Simulation summary

compound & space group & functional & result \\
\hline
Zr$_{3}$Co$_{4}$Sn$_{3}$ & Imm2, no. 44 & DFT (r2SCAN) & volume of the conventional unit cell (20 atoms) 352.2 Å³ \\
ordered Zn$_{0.5}$Cd$_{0.5}$SnO$_{3}$ & R3, no. 146 & PBEsol+D3 & volume of the conventional unit cell (hexagonal axes) 360.2 Å³; number of atoms in the cell 30 \\
NiCu$_{2}$Ru & P4/mmm, no. 123 & WC & volume of the conventional unit cell (Z = 1) 47.28 Å³ \\
Eu$_{2}$In$_{6}$Cd & P$\bar{3}$m1, no. 164 & DFT (PBEsol) & volume of the conventional unit cell (9 atoms) 231.5 Å³ \\